First-principles data

Sc2CrAgC in P4/mmm; r2SCAN meta-GGA; product of resistivity and electron mean free path along the least favourable axis 30.2 ×10⁻¹⁶ Ω m²; current spin polarization -3 %